Be3RuTi4 in Im-3m was studied in PET-OMAD-S (machine-learned potential), where its conventional cell volume equals 208.2 Å³ and its number of atoms in the cell equals 16.
the yttrium iridium iodide Y2IrI2 in P63/mmc was studied in r2SCAN+rVV10, where its cell volume equals 310.4 Å³, its number of atoms in the cell equals 10 and its volume per atom equals 31.04 Å³.
Within DFT-LDA, the scandium copper aluminum oxide ScCu2AlO4 in P-3m1 is found to have a conventional cell volume of 87.61 Å³ and a number of formula units Z of 1.
Within r2SCAN+rVV10, Ag2CdSiTeSe3 in Cm is found to have a unit-cell volume (16 atoms) of 425.1 Å³.